{"formula": "NbRh3Al2(103) slab", "sg": "#123", "xc": "the study of adsorption in HSE06+D4 (starting from r2SCAN's structures)", "HSE06-D4 E_ad of H [eV]": -1.25, "HSE06-D4 E_ad of S [eV]": -3.48, "hydrogen adsorption energy minus sulfur adsorption energy using HSE06 with the D4 dispersion correction [eV]": 2.22}
{"formula": "V2B3(111) slab", "sg": "#63", "xc": "the study of adsorption in HSE06+D4 (starting from r2SCAN's structures)", "HSE06-D4 E_ad of H [eV]": -1.004}